DFT results

## Ba3ThSe7 (space group Imm2)
HSE06 with spin–orbit coupling results
conductivity-to-relaxation-time ratio (undoped, a direction, 900 K): 0.0010 ×10¹⁸ per Ω m s
intrinsic σ/τ along b at 900 K: 7.5e-05 ×10¹⁸ per Ω m s
σ_c/τ (undoped, 900 K): 0.00011 ×10¹⁸ per Ω m s

## hexagonal YbCdGe (space group P-62m)
r2SCAN with spin–orbit coupling results
remark: The undoped crystal's own electrons and holes change the coefficient by 10 μV/K or more up to 10²¹ per cm³ at 300 K, up to 10²¹ at 600 K and up to 10²¹ at 900 K, and the second set's often at heavier doping and lower temperature too. Those values, of which some even have their sign reversed, hang on the overlap, and on giving electrons and holes the same relaxation time. r2SCAN can close a real gap
conductivity-to-relaxation-time ratio (undoped, a direction, 300 K): 13 ×10¹⁸ per Ω m s
conductivity-to-relaxation-time ratio (undoped, a direction, 600 K): 45 ×10¹⁸ per Ω m s
conductivity-to-relaxation-time ratio (undoped, a direction, 900 K): 76 ×10¹⁸ per Ω m s
σ_c/τ (undoped, 300 K): 26 ×10¹⁸ per Ω m s
σ_c/τ (undoped, 600 K): 69 ×10¹⁸ per Ω m s
σ_c/τ (undoped, 900 K): 110 ×10¹⁸ per Ω m s

## GeIrTe (space group P21/c)
HSE06 with spin–orbit coupling results
intrinsic conductivity normalised by the relaxation time τ at 600 K: 2.3e-05 ×10¹⁸ per Ω m s
intrinsic conductivity normalised by the relaxation time τ at 900 K: 0.0041 ×10¹⁸ per Ω m s

## tetragonal CuZn2AlSe4 (space group I-42m)
r2SCAN with spin–orbit coupling results
conductivity-to-relaxation-time ratio (undoped, a direction, 900 K): 0.00092 ×10¹⁸ per Ω m s
σ_c/τ (undoped, 900 K): 0.00095 ×10¹⁸ per Ω m s

## monoclinic Ga3AsS3 (space group Cm)
r2SCAN with spin–orbit coupling results
intrinsic σ/τ along the most conductive axis at 900 K: 0.0071 ×10¹⁸ per Ω m s
undoped σ/τ along the second-best conducting axis at 900 K: 0.0038 ×10¹⁸ per Ω m s
undoped σ/τ along the least conducting axis at 900 K: 0.0014 ×10¹⁸ per Ω m s

## rhombohedral indium triphosphide (InP3) (space group R-3m)
HSE06 with spin–orbit coupling results
intrinsic conductivity normalised by the relaxation time τ at 300 K: 50 ×10¹⁸ per Ω m s
intrinsic conductivity normalised by the relaxation time τ at 600 K: 52 ×10¹⁸ per Ω m s
intrinsic conductivity normalised by the relaxation time τ at 900 K: 54 ×10¹⁸ per Ω m s

## β-silver orthovanadate
r2SCAN with spin–orbit coupling results
remark: The undoped crystal's own electrons and holes change the coefficient by 10 μV/K or more up to 10¹⁸ per cm³ at 600 K and up to 10¹⁹ at 900 K, and the second set's often at heavier doping and lower temperature too. Those values, of which some even have their sign reversed, hang on the gap, and on giving electrons and holes the same relaxation time. r2SCAN usually makes a gap too narrow. HSE06 gives these bands a gap of 1.98 eV
intrinsic conductivity normalised by the relaxation time τ at 600 K: 0.0028 ×10¹⁸ per Ω m s
intrinsic conductivity normalised by the relaxation time τ at 900 K: 0.077 ×10¹⁸ per Ω m s

## cubic TlBa2SbO6 (space group Fm-3m)
r2SCAN with spin–orbit coupling results
remark: The undoped crystal's own electrons and holes change the coefficient by 10 μV/K or more up to 10¹⁹ per cm³ at 300 K, up to 10²⁰ at 600 K and up to 10²¹ at 900 K, and the second set's often at heavier doping and lower temperature too. Those values, of which some even have their sign reversed, hang on the gap, and on giving electrons and holes the same relaxation time. r2SCAN usually makes a gap too narrow. HSE06 gives these bands a gap of 1.10 eV
intrinsic conductivity normalised by the relaxation time τ at 300 K: 0.059 ×10¹⁸ per Ω m s
intrinsic conductivity normalised by the relaxation time τ at 600 K: 1.2 ×10¹⁸ per Ω m s
intrinsic conductivity normalised by the relaxation time τ at 900 K: 3.5 ×10¹⁸ per Ω m s

## orthorhombic LiSrSb (space group Pnma)
r2SCAN with spin–orbit coupling results
remark: The undoped crystal's own electrons and holes change the coefficient by 10 μV/K or more up to 10¹⁸ per cm³ at 900 K, and the second set's often at heavier doping and lower temperature too. Those values hang on the gap, and on giving electrons and holes the same relaxation time. r2SCAN usually makes a gap too narrow. HSE06 gives these bands a gap of 1.01 eV
conductivity-to-relaxation-time ratio (undoped, a direction, 600 K): 0.00080 ×10¹⁸ per Ω m s
conductivity-to-relaxation-time ratio (undoped, a direction, 900 K): 0.025 ×10¹⁸ per Ω m s
intrinsic σ/τ along b at 600 K: 0.00097 ×10¹⁸ per Ω m s
intrinsic σ/τ along b at 900 K: 0.033 ×10¹⁸ per Ω m s
σ_c/τ (undoped, 600 K): 0.00053 ×10¹⁸ per Ω m s
σ_c/τ (undoped, 900 K): 0.021 ×10¹⁸ per Ω m s

## triclinic Nb2Se9 (space group P-1)
r2SCAN with spin–orbit coupling results
remark: The undoped crystal's own electrons and holes change the coefficient by 10 μV/K or more up to 10¹⁸ per cm³ at 600 K and up to 10¹⁹ at 900 K, and the second set's often at heavier doping and lower temperature too. Those values, of which some even have their sign reversed, hang on the gap, and on giving electrons and holes the same relaxation time. r2SCAN usually makes a gap too narrow. HSE06 gives these bands a gap of 1.48 eV
intrinsic conductivity normalised by the relaxation time τ at 600 K: 0.0019 ×10¹⁸ per Ω m s
intrinsic conductivity normalised by the relaxation time τ at 900 K: 0.052 ×10¹⁸ per Ω m s

## hexagonal cuprous phosphide
r2SCAN with spin–orbit coupling results
remark: The undoped crystal's own electrons and holes change the coefficient by 10 μV/K or more up to 10²¹ per cm³ at 300 K, up to 10²¹ at 600 K and up to 10²¹ at 900 K, and the second set's often at heavier doping and lower temperature too. Those values hang on the overlap, and on giving electrons and holes the same relaxation time. r2SCAN can close a real gap
conductivity-to-relaxation-time ratio (undoped, a direction, 300 K): 80 ×10¹⁸ per Ω m s
conductivity-to-relaxation-time ratio (undoped, a direction, 600 K): 86 ×10¹⁸ per Ω m s
conductivity-to-relaxation-time ratio (undoped, a direction, 900 K): 99 ×10¹⁸ per Ω m s
σ_c/τ (undoped, 300 K): 91 ×10¹⁸ per Ω m s
σ_c/τ (undoped, 600 K): 90 ×10¹⁸ per Ω m s
σ_c/τ (undoped, 900 K): 97 ×10¹⁸ per Ω m s

## monoclinic Ag2In2SeS3 (space group C2)
HSE06 with spin–orbit coupling results
intrinsic σ/τ along the most conductive axis at 900 K: 0.0012 ×10¹⁸ per Ω m s
undoped σ/τ along the second-best conducting axis at 900 K: 0.0012 ×10¹⁸ per Ω m s
undoped σ/τ along the least conducting axis at 900 K: 0.0011 ×10¹⁸ per Ω m s

## Bi2Se3 (space group C2/m)
HSE06 with spin–orbit coupling results
intrinsic conductivity normalised by the relaxation time τ at 300 K: 3.7e-05 ×10¹⁸ per Ω m s
intrinsic conductivity normalised by the relaxation time τ at 600 K: 0.026 ×10¹⁸ per Ω m s
intrinsic conductivity normalised by the relaxation time τ at 900 K: 0.29 ×10¹⁸ per Ω m s

## HfTiSe4 (space group P2/m)
HSE06 with spin–orbit coupling results
undoped σ/τ along the least conducting axis at 300 K: 0.0019 ×10¹⁸ per Ω m s
undoped σ/τ along the least conducting axis at 600 K: 0.10 ×10¹⁸ per Ω m s
undoped σ/τ along the least conducting axis at 900 K: 0.60 ×10¹⁸ per Ω m s

## Sc2Se3 (space group R-3)
r2SCAN with spin–orbit coupling results
remark: The undoped crystal's own electrons and holes change the coefficient by 10 μV/K or more up to 10¹⁸ per cm³ at 900 K, and the second set's often at heavier doping and lower temperature too. Those values hang on the gap, and on giving electrons and holes the same relaxation time. r2SCAN usually makes a gap too narrow. HSE06 gives these bands a gap of 1.68 eV
conductivity-to-relaxation-time ratio (undoped, a direction, 600 K): 0.00019 ×10¹⁸ per Ω m s
conductivity-to-relaxation-time ratio (undoped, a direction, 900 K): 0.013 ×10¹⁸ per Ω m s
σ_c/τ (undoped, 600 K): 6.9e-05 ×10¹⁸ per Ω m s
σ_c/τ (undoped, 900 K): 0.0052 ×10¹⁸ per Ω m s

## Hf2Ru3Sb2 (space group R3m)
r2SCAN with spin–orbit coupling results
remark: The undoped crystal's own electrons and holes change the coefficient by 10 μV/K or more up to 10¹⁸ per cm³ at 600 K and up to 10¹⁹ at 900 K, and the second set's often at heavier doping and lower temperature too. Those values hang on the gap, and on giving electrons and holes the same relaxation time. HSE06 gives these bands a gap of 1.05 eV
conductivity-to-relaxation-time ratio (undoped, a direction, 600 K): 0.035 ×10¹⁸ per Ω m s
conductivity-to-relaxation-time ratio (undoped, a direction, 900 K): 0.57 ×10¹⁸ per Ω m s
σ_c/τ (undoped, 600 K): 0.032 ×10¹⁸ per Ω m s
σ_c/τ (undoped, 900 K): 0.49 ×10¹⁸ per Ω m s

## monoclinic Sr2AuP (space group P21/m)
r2SCAN with spin–orbit coupling results
remark: The undoped crystal's own electrons and holes change the coefficient by 10 μV/K or more up to 10¹⁹ per cm³ at 900 K, and the second set's often at heavier doping and lower temperature too. Those values hang on the gap, and on giving electrons and holes the same relaxation time. r2SCAN usually makes a gap too narrow. HSE06 gives these bands a gap of 1.18 eV
intrinsic σ/τ along the most conductive axis at 600 K: 0.0017 ×10¹⁸ per Ω m s
intrinsic σ/τ along the most conductive axis at 900 K: 0.072 ×10¹⁸ per Ω m s
undoped σ/τ along the second-best conducting axis at 600 K: 0.00039 ×10¹⁸ per Ω m s
undoped σ/τ along the second-best conducting axis at 900 K: 0.019 ×10¹⁸ per Ω m s
undoped σ/τ along the least conducting axis at 600 K: 0.00030 ×10¹⁸ per Ω m s
undoped σ/τ along the least conducting axis at 900 K: 0.014 ×10¹⁸ per Ω m s

## Bi2O2S (space group I4/mmm)
r2SCAN with spin–orbit coupling results
remark: The undoped crystal's own electrons and holes change the coefficient by 10 μV/K or more up to 10¹⁹ per cm³ at 900 K, and the second set's often at heavier doping and lower temperature too. Those values hang on the gap, and on giving electrons and holes the same relaxation time. r2SCAN usually makes a gap too narrow. HSE06 gives these bands a gap of 1.27 eV
intrinsic conductivity normalised by the relaxation time τ at 600 K: 0.0023 ×10¹⁸ per Ω m s
intrinsic conductivity normalised by the relaxation time τ at 900 K: 0.078 ×10¹⁸ per Ω m s

## PbS3 (space group P21/m)
r2SCAN with spin–orbit coupling results
remark: The undoped crystal's own electrons and holes change the coefficient by 10 μV/K or more up to 10¹⁸ per cm³ at 600 K and up to 10¹⁹ at 900 K, and the second set's often at heavier doping and lower temperature too. Those values hang on the gap, and on giving electrons and holes the same relaxation time. r2SCAN usually makes a gap too narrow. HSE06 gives these bands a gap of 0.60 eV
intrinsic σ/τ along the most conductive axis at 300 K: 0.0021 ×10¹⁸ per Ω m s
intrinsic σ/τ along the most conductive axis at 600 K: 0.20 ×10¹⁸ per Ω m s
intrinsic σ/τ along the most conductive axis at 900 K: 1.1 ×10¹⁸ per Ω m s
undoped σ/τ along the second-best conducting axis at 300 K: 0.0012 ×10¹⁸ per Ω m s
undoped σ/τ along the second-best conducting axis at 600 K: 0.12 ×10¹⁸ per Ω m s
undoped σ/τ along the second-best conducting axis at 900 K: 0.74 ×10¹⁸ per Ω m s

## AgCd2InSe4 (space group I-42m)
HSE06 with spin–orbit coupling results
conductivity-to-relaxation-time ratio (undoped, a direction, 600 K): 5.6e-05 ×10¹⁸ per Ω m s
conductivity-to-relaxation-time ratio (undoped, a direction, 900 K): 0.0044 ×10¹⁸ per Ω m s
σ_c/τ (undoped, 600 K): 5.9e-05 ×10¹⁸ per Ω m s
σ_c/τ (undoped, 900 K): 0.0045 ×10¹⁸ per Ω m s

## rhombohedral tin(IV) sulfide (SnS2) (space group R-3m)
r2SCAN with spin–orbit coupling results
intrinsic conductivity normalised by the relaxation time τ at 900 K: 0.0014 ×10¹⁸ per Ω m s

## tetragonal SrAlGeF (space group P4/nmm)
HSE06 with spin–orbit coupling results
intrinsic conductivity normalised by the relaxation time τ at 300 K: 15 ×10¹⁸ per Ω m s
intrinsic conductivity normalised by the relaxation time τ at 600 K: 21 ×10¹⁸ per Ω m s
intrinsic conductivity normalised by the relaxation time τ at 900 K: 26 ×10¹⁸ per Ω m s

## D022 tantalum trialuminide
HSE06 with spin–orbit coupling results
intrinsic conductivity normalised by the relaxation time τ at 300 K: 51 ×10¹⁸ per Ω m s
intrinsic conductivity normalised by the relaxation time τ at 600 K: 58 ×10¹⁸ per Ω m s
intrinsic conductivity normalised by the relaxation time τ at 900 K: 65 ×10¹⁸ per Ω m s

## orthorhombic ZrPtGe (space group Pnma)
r2SCAN with spin–orbit coupling results
remark: The undoped crystal's own electrons and holes change the coefficient by 10 μV/K or more up to 10²⁰ per cm³ at 300 K, up to 10²¹ at 600 K and up to 10²¹ at 900 K, and the second set's often at heavier doping and lower temperature too. Those values, of which some even have their sign reversed, hang on the overlap, and on giving electrons and holes the same relaxation time. HSE06 gives these bands no gap
conductivity-to-relaxation-time ratio (undoped, a direction, 300 K): 13 ×10¹⁸ per Ω m s
conductivity-to-relaxation-time ratio (undoped, a direction, 600 K): 15 ×10¹⁸ per Ω m s
conductivity-to-relaxation-time ratio (undoped, a direction, 900 K): 19 ×10¹⁸ per Ω m s
intrinsic σ/τ along b at 300 K: 20 ×10¹⁸ per Ω m s
intrinsic σ/τ along b at 600 K: 27 ×10¹⁸ per Ω m s
intrinsic σ/τ along b at 900 K: 35 ×10¹⁸ per Ω m s